First-principles data

- CaF2-type NiSi2: GGA-PBEsol unit cell volume 157.4 Å³, number of atoms in the cell 12
- orthorhombic TiBaO3: SevenNet-0 (machine-learned potential) unit cell volume 136.1 Å³, number of formula units Z 2
- Ti2Si3C5 [P3m1]: GGA-PBE unit cell volume (10 atoms) 116.0 Å³
- FeCr2O7 [C2]: PBE+U unit cell volume (20 atoms) 290.4 Å³